With r²SCAN + spin-orbit coupling, we obtain for hole carriers in BaMg$_2$Sn$_2$ [P4/nmm, no. 129] (remark: The undoped crystal's own electrons and holes change the coefficient by 10 μV/K or more up to 10²¹ per cm³ at 300 K, up to 10²¹ at 600 K and up to 10²¹ at 900 K, and the second set's often at heavier doping and lower temperature too. Those values, of which some even have their sign reversed, hang on the overlap, and on giving electrons and holes the same relaxation time. r2SCAN can close a real gap. HSE06 gives these bands no gap) a thermopower S with 1e+20 carriers/cm³ at 600 K of 2 μV/K and a thermopower S with 1e+21 carriers/cm³ at 600 K of -15 μV/K. Calculations on Y$_4$CuSe$_3$ [I4/mmm, no. 139] with r2SCAN meta-GGA yield a number of electrons in occupied 4d states per Y atom of 2.2, a mean energy of the filled yttrium 4d states measured from the Fermi level of -2.66 eV, a number of electrons in occupied 3d states per Cu atom of 9.7, a mean energy of the filled copper 3d states measured from the Fermi level of -2.95 eV, a number of electrons in occupied 4p states per Se atom of 4.6 and a mean energy of the filled selenium 4p states measured from the Fermi level of -4.69 eV.